crystal, symmetry, method, remark, result
rutile molybdenum(IV) oxide, P4₂/mnm, LDA+U, -, volume of the conventional unit cell 68.14 Å³; number of atoms in the cell 6
NiAs-type nickel bismuthide, -, SevenNet-l3i5 (machine-learned potential), -, volume of the conventional unit cell 79.03 Å³; number of atoms in the cell 4; volume per atom 19.76 Å³
BaIr₂As₂, I4/mmm, DFT (r2SCAN), -, volume of the conventional unit cell 215.0 Å³; number of formula units Z 2; volume per atom 21.50 Å³
Ta₂PtAl₅, P4/mmm, PET-OMAD-S (machine-learned potential), -, volume of the conventional unit cell 126.1 Å³; number of atoms in the cell 8
NbPt₂Co, P4/mmm, DFT (LDA), -, volume of the conventional unit cell 55.72 Å³; number of atoms in the cell 4; volume per atom 13.93 Å³
Ti4Ge3SiO16, P-42m, hybrid DFT (HSE06), -, volume of the conventional unit cell 255.6 Å³; number of atoms in the cell 24
HfNbCN, P2/m, DFT (r2SCAN), -, volume of the conventional unit cell 91.90 Å³; number of formula units Z 2; volume per atom 11.49 Å³
Sn₂BiTaO₆, R3̄, vdW-DF-cx, -, "volume of the conventional unit cell (hexagonal axes, Z = 3) 439.2 Å³"
cotunnite (lead dichloride), -, PBE+D3, -, volume of the conventional unit cell (Z = 4) 314.6 Å³
trilithium hexafluorogallate (Li₃GaF₆), R3, DFT (r2SCAN), -, "volume of the conventional unit cell (hexagonal axes, Z = 3) 288.3 Å³; volume per atom 9.610 Å³"
LiH, P63/mmc, PET-OMAD-S (machine-learned potential), -, volume of the conventional unit cell 36.13 Å³; number of formula units Z 2; volume per atom 9.034 Å³
MoCoPd2, P4/mmm, MACE-MPA-0 (machine-learned potential), -, volume of the conventional unit cell (Z = 1) 56.28 Å³; volume per atom 14.07 Å³
GaAl₂SbAs₂, Imm2, PET-OMAD-S (machine-learned potential), -, volume of the conventional unit cell (12 atoms) 296.3 Å³
GaAl₄BP₆, Cm, DFT (r2SCAN), -, volume of the conventional unit cell (24 atoms) 453.2 Å³
FeRuN₄, P2₁2₁2, hybrid DFT (HSE06), -, volume of the conventional unit cell 98.22 Å³; number of formula units Z 2; volume per atom 8.185 Å³
MoCr5, Cmmm, SevenNet-0 (machine-learned potential), -, volume of the conventional unit cell (Z = 2) 147.7 Å³; volume per atom 12.31 Å³
C15 ZrFe₂, Fd3̄m, SevenNet-0 (machine-learned potential), -, volume of the conventional unit cell (Z = 8) 350.3 Å³
Ta₂NbAsO₁₀, Amm2, DFT (LDA), -, volume of the conventional unit cell 431.5 Å³; number of formula units Z 2
HfZrS₂Se₂, P3m1, PET-MAD-S 1.6+D3(BJ) (machine-learned potential), -, volume of the conventional unit cell 142.9 Å³; number of atoms in the cell 6
MgMnO₂, R3̄m, rigid-ion Morse (force field), not the ground state, volume of the conventional unit cell (hexagonal axes) 122.5 Å³; number of formula units Z 3
Sc₃Hf₂N₄, C2/m, hybrid DFT (HSE06), -, volume of the conventional unit cell 231.4 Å³; number of formula units Z 2; volume per atom 12.85 Å³
AuAs11S12Br12, P1, HSE06+D3, -, volume of the conventional unit cell (36 atoms) 877.7 Å³
ordered CdTe₀.₇₅Se₀.₂₅, P4̄3m, r2SCAN+rVV10, -, volume of the conventional unit cell 263.8 Å³; number of atoms in the cell 8
InAlTe2, Cm, DFT (LDA), -, volume of the conventional unit cell 456.3 Å³; number of formula units Z 4; volume per atom 28.52 Å³
CaAg₄Zn₂, I4/mmm, DFT-PBEsol, -, volume of the conventional unit cell (Z = 2) 249.7 Å³
Ca9Sn3O2, P-3m1, DFT (r2SCAN), -, volume of the conventional unit cell (14 atoms) 348.9 Å³
HgMg₂SeTe₂, P3m1, PBE+D3(BJ), -, volume of the conventional unit cell (Z = 1) 190.0 Å³
TiNb₂Mo₄Al, C2/m, DFT-PBEsol, -, volume of the conventional unit cell (Z = 2) 251.7 Å³
Pd₃Al, Pm3̄m, DFT (r2SCAN), -, volume of the conventional unit cell 58.15 Å³; number of atoms in the cell 4; volume per atom 14.54 Å³
CsNb₃Sn₅, P6/mmm, DFT (r2SCAN), -, volume of the conventional unit cell (9 atoms) 279.3 Å³
CdGaSbSe, R3m, PET-OMAD-S (machine-learned potential), -, volume of the conventional unit cell (hexagonal axes) 339.8 Å³; number of atoms in the cell 12
YMgZn, P-62m, DFT (r2SCAN), -, volume of the conventional unit cell (Z = 3) 203.7 Å³; volume per atom 22.63 Å³